Calculated properties

| formula | space group | method | theoretical minimum direct band gap [eV] |
|---|---|---|---|
| Ba2PdIrO6 | C2/m | DFT-HSE06 | 1.78 |